[DFT-PBEsol] orthorhombic Co5 Fe6 Ni1 in Cmmm, orthorhombic, +1% (001) biaxial strain, out-of-plane dimension fixed: density of states within about 0.4 eV of the Fermi level = 0.943 states/eV per atom, spin polarisation near the Fermi level = -66.54 %, largest spin moment on one atom = 2.739 μB, energy relative to the unstrained cell = 3.062 meV/atom, mean in-plane stress, positive in tension = 4.273 GPa
[DFT (LDA)] cubic Mo3 Ta1 in Fm-3m, cubic: density of states within about 0.4 eV of the Fermi level = 0.496 states/eV per atom, energy of mixing from Mo and Ta in the Im-3m structure = -118.6 meV/atom
[DFT-PBEsol] cubic ordered AuAl0.75Ga1.25 in P-43m, cubic: density of states within about 0.4 eV of the Fermi level = 0.301 states/eV per atom, highest zone-centre vibration of the computed cell = 259.8 cm⁻¹, energy of mixing from AuGa2 and AuAl2 in the Fm-3m structure = 5.386 meV/atom
[DFT (LDA)] tetragonal Nb1 Ru2 Ti1 in P4/mmm, tetragonal, neutral missing Ti atom (v_Ti), 32-atom host supercell: density of states within about 0.4 eV of the Fermi level = 0.598 states/eV per atom
[DFT (LDA)] Ti2FeRe in P4/mmm: density of states within about 0.4 eV of the Fermi level = 0.661 states/eV per atom, energy of mixing from TiRe and TiFe in the Pm-3m structure = 43.50 meV/atom
[DFT (r2SCAN)] trigonal Bi1 Ga1 In2 P2 in P3m1, trigonal, Bi-site Sn (Sn_Bi), substituted fraction x = 1/4: density of states within about 0.4 eV of the Fermi level = 0.092 states/eV per atom
[DFT-PBE] tetragonal Ta5Si3: density of states within about 0.4 eV of the Fermi level = 0.374 states/eV per atom
[DFT-PBE] tetragonal Hf2 Ir1 in I4/mcm, tetragonal: density of states within about 0.4 eV of the Fermi level = 0.928 states/eV per atom
[DFT-PBE] cubic In1 W3 in Fm-3m, cubic: density of states within about 0.4 eV of the Fermi level = 0.805 states/eV per atom
[DFT-PBE] trigonal Co1 Cu1 in P-3m1, trigonal, Cu-site Ag (Ag_Cu) (next to 3 Co and 9 Cu), 16.7% Ag doping: density of states within about 0.4 eV of the Fermi level = 0.777 states/eV per atom, spin polarisation near the Fermi level = -58.01 %, net spin moment of the cell = 9.99 μB, largest spin moment on one atom = 1.764 μB
[DFT-PBEsol] LiCdGa2 in P2/m: density of states within about 0.4 eV of the Fermi level = 0.328 states/eV per atom
[optB88-vdW] tetragonal As3 Se1 Zr2 in P4mm, tetragonal, neutral missing As atom (v_As) (8-fold site), 24-atom host supercell: density of states within about 0.4 eV of the Fermi level = 0.268 states/eV per atom
[PBE+D3] Al in Fm-3m: density of states within about 0.4 eV of the Fermi level = 0.388 states/eV per atom
[AM05] cubic Cu1 Li3 in Pm-3m, cubic: density of states within about 0.4 eV of the Fermi level = 0.376 states/eV per atom
[DFT-PBEsol] rhombohedral Co1 Mg1 O2 in R-3m, rhombohedral: density of states within about 0.4 eV of the Fermi level = 0.571 states/eV per atom, spin polarisation near the Fermi level = -98.23 %, largest spin moment on one atom = 2.557 μB
[AM05] rutile VO2 in P42/mnm: density of states within about 0.4 eV of the Fermi level = 0.540 states/eV per atom, spin polarisation near the Fermi level = 68.91 %, largest spin moment on one atom = 0.978 μB
[DFT (LDA)] tetragonal Ag1 Li2 Mg1 in P4/mmm, tetragonal, m/n superlattice, m = 1, n = 1: density of states within about 0.4 eV of the Fermi level = 0.352 states/eV per atom
[DFT-PBEsol] cubic ordered GaSb0.75P0.25 in P-43m, cubic: density of states within about 0.4 eV of the Fermi level = 0.040 states/eV per atom, shear modulus (Hill average) = 34.12 GPa, Young's modulus (Hill average) = 85.48 GPa, highest zone-centre vibration of the computed cell = 306.5 cm⁻¹, energy of mixing from GaSb and GaP in the F-43m structure = 48.28 meV/atom, Poisson's ratio (Hill average) = 0.253
[DFT-PBE] trigonal C1 N1 Ta1 W1 in P3m1, trigonal, m/n superlattice, m = 1, n = 1: density of states within about 0.4 eV of the Fermi level = 0.264 states/eV per atom
[WC] tetragonal Ni1 Pt1 Si2 in P4mm, tetragonal: density of states within about 0.4 eV of the Fermi level = 0.255 states/eV per atom
[DFT (LDA)] La2Pt3Pd3 in P-4m2 (remark: doubtful: the average over energy may be far from the value at the Fermi level itself, and can even change the other way): density of states within about 0.4 eV of the Fermi level = 0.379 states/eV per atom
[DFT-PBEsol] CsCl-type RuSi: density of states within about 0.4 eV of the Fermi level = 0.141 states/eV per atom, Drude plasma energy (mean over directions) = 5.716 eV, resistivity times mean free path, ρλ (mean over directions) = 17.29 10⁻¹⁶ Ω m²
[DFT (r2SCAN)] WC-type NbN: density of states within about 0.4 eV of the Fermi level = 0.102 states/eV per atom
[WC] tetragonal Co1 Fe2 Ni2 in P4/n, tetragonal, m/n superlattice, m = 2, n = 2 (remark: doubtful: the average over energy may be far from the value at the Fermi level itself, and can even change the other way): density of states within about 0.4 eV of the Fermi level = 1.175 states/eV per atom, spin polarisation near the Fermi level = -51.35 %
[DFT (LDA)] NiPtAl2 in P4/mmm: density of states within about 0.4 eV of the Fermi level = 0.414 states/eV per atom
[revPBE] BaMn2P2 in I4/mmm, Se substituting for P, 1 in 10: density of states within about 0.4 eV of the Fermi level = 0.686 states/eV per atom, spin polarisation near the Fermi level = -30.56 %, net spin moment of the cell = 14.81 μB, largest spin moment on one atom = 1.543 μB
[DFT (r2SCAN)] orthorhombic C1 N3 Ti4 in Cmmm, orthorhombic, neutral missing Ti atom (v_Ti) (next to 1 C and 5 N), 32-atom host supercell: density of states within about 0.4 eV of the Fermi level = 0.299 states/eV per atom
[DFT-PBEsol] W, Nb substitutional (Nb_W), 3.12% Nb doping (remark: doubtful: the k-mesh, or the interpolation on it, may be too coarse): density of states within about 0.4 eV of the Fermi level = 0.458 states/eV per atom
[rSCAN] Nb1 S2 Se2 V1, sheet: density of states within about 0.4 eV of the Fermi level = 0.464 states/eV per atom, spin polarisation near the Fermi level = 42.76 %, largest spin moment on one atom = 1.441 μB
[DFT-PBEsol] hexagonal ordered Mo0.5W0.5Re3 in P-6m2, hexagonal, m/n superlattice, m = 2, n = 2: density of states within about 0.4 eV of the Fermi level = 0.974 states/eV per atom
[DFT-PBEsol] rock-salt ZnTe: density of states within about 0.4 eV of the Fermi level = 0.459 states/eV per atom, energy relative to the wurtzite structure = 227.3 meV/atom
[DFT-PBEsol] Nb (remark: doubtful): density of states within about 0.4 eV of the Fermi level = 1.351 states/eV per atom